Computed values

Formula	Space group	Theory	Formation energy [eV per atom]
intermetallic Ta₈W	I4/mmm	r2SCAN	0.0
Rb2AgBr3Cl	Amm2	r2SCAN+rVV10	-1.3
intermetallic Ca₂Zn₂Ga₃	C2/m	r2SCAN	-0.4
platinum boride Pt₆B	Fddd	r2SCAN	-0.1
tin tantalum selenide Sn₂TaSe₆	C2/m	r2SCAN+rVV10	-0.6
intermetallic Nb₄Al₃	P6/mmm	LDA	-0.3
AsCLi₂MnO₇	P2₁/m	r2SCAN+U	-1.9
La3AlSe6	Cmc21	r2SCAN+rVV10	-2.0
potassium platinum protactinium oxide K₂PtPaO₆	Fm-3m	r2SCAN	-2.2
sodium platinum boride Na₃Pt₉B₅	Cmcm	r2SCAN	-0.5
CSeTa₂Te	P3m1	r2SCAN+rVV10	-0.7
intermetallic LaSc₂Cu	P4mm	LDA	0.0